Q: What does DFT (r2SCAN) give for Sc3Co (P212121)?
A: The ⟨μ_spin(Co)⟩ within atomic spheres is 0.35 Bohr magnetons.